## MgSe/CdSe, strained to ZnTe (110)
HSE06 + spin-orbit coupling results
conduction band offset of CdSe with respect to MgSe: -1.11 eV
valence band offset of MgSe with respect to CdSe: -0.739 eV
calculated energy gap of MgSe: 3.23 eV
calculated energy gap of CdSe: 1.38 eV